DFT results

τ-phase Tm2Ni21B6; r2SCAN; net moment of the non-4f electrons 1.01 μB per formula unit; magnetisation excluding the 4f contribution 0.040 T; P(E_F) in % without 4f magnetic moments -12
Cs2Ho2PaS6 [C2/m, #12]; r²SCAN+rVV10; net moment of the non-4f electrons 1 μB per formula unit; magnetisation excluding the 4f contribution 0.034 T
Pr3Mn4Sn4 [Immm]; r2SCAN; net moment of the non-4f electrons 0.00 μB per formula unit
Ba2DyOsO6 [Fm-3m]; r2SCAN; net moment of the non-4f electrons 0.00 μB per formula unit